First-principles data

Calculations on V4W5Mo2 [C2/m] with DFT-r2SCAN yield a V 3d projected DOS at the Fermi level (states/eV per V atom) of 0.63, a W 5d projected DOS at the Fermi level (states/eV per W atom) of 0.27 and a Mo 4d projected DOS at the Fermi level (states/eV per Mo atom) of 0.29.